r2SCAN+rVV10 with HSE06 band edges predicts that a chlorine self-interstitial in ordered Hg$_{0.25}$Cd$_{0.75}$Cl$_2$ in R$\bar{3}$m has a zero-phonon transition energy for hole capture by the q = -1 defect of 2.03 eV and a classical activation energy for non-radiative capture of a hole by the defect with charge -1 of 0.15 eV.
r2SCAN+rVV10 predicts that GdSb in Fm$\bar{3}$m has a density of states at the Fermi energy including spin-orbit interaction of 0.12 per eV per atom.
r2SCAN predicts that Ag$_2$LaSrGe$_2$ in P$\bar{3}$m1 has an electron–phonon coupling constant λ of 0.38, a partial λ of the lowest three phonon branches relative to λ$_{tot}$ of 28 %, a superconducting transition temperature of 0.12 K, a T$_c$ (anisotropic) of 0.14 K, a McMillan T$_c$ of 0.15 K and a T$_c$^AD of 0.15 K.
HSE06 predicts that C on N's site next to Li on Al's site in wurtzite AlN in P63mc (remark: C_N–Li_Al can rearrange into a lower defect; shallow levels aren't counted) has a min. stable charge state of -3 e.
r2SCAN predicts that HfCuAl in Amm2 has a magnetization of 0.22 T and an electron spin polarisation at ε$_F$ of -1 %.
r2SCAN gives In$_3$Pd$_{12}$Mo in P4/mmm a plasma frequency ω$_p$ of 3.24 eV, a r.m.s. Fermi speed of 3.80 ×10⁵ m/s, a ρλ of 19.5 ×10⁻¹⁶ Ω m², a lowest free-carrier plasma energy of 1.83 eV, a Drude plasma energy (maximum over directions) of 3.76 eV and a resistivity–mean free path product along the best axis of 14.8 ×10⁻¹⁶ Ω m².
r2SCAN+U+rVV10 predicts that Co$_2$Bi$_2$O$_5$ in Pc has a calculated minimum direct energy gap of 2.02 eV.
r2SCAN predicts that Sc3PtZn in Cmcm has a mean Bader atomic volume of scandium of 13.6 Å^3, a mean Bader atomic volume of platinum of 31.6 Å^3 and a mean Bader atomic volume of zinc of 22.3 Å^3.